compound	space group	theory	result
LaCo6Ge4	#187	DFT-r2SCAN	unit-cell volume 153.4 Å³; number of formula units Z 1
Hf3TiZn12	#123	DFT-r2SCAN	volume of the conventional unit cell 250.4 Å³; number of formula units Z 1